* monoclinic CdSr2TeO6 (C2/m): r²SCAN density 6.16 g/cm³, energy above competing phases 8 meV/atom, cohesive energy 4.56 eV/atom
* monoclinic TaLaBa2O6 (C2/m): r²SCAN volume 16.2 Å³/atom
* orthorhombic InCuY2S4 (Cmcm): r²SCAN volume 22.8 Å³/atom
* skutterudite Fe4CaP12: r²SCAN field gradient Vzz (Ca) 0.00 ×10²¹ V/m², field gradient Vzz (Fe) 4.43 ×10²¹ V/m², field gradient's asymmetry (Fe) 0.00, field gradient Vzz (P) -5.47 ×10²¹ V/m², field gradient's asymmetry (P) 0.71